Simulation summary

[DFT-r2SCAN] Ir₅ZrP (P4/mmm, tetragonal): unit-cell volume = 105.1 Å³, number of formula units Z = 1, volume per atom = 15.02 Å³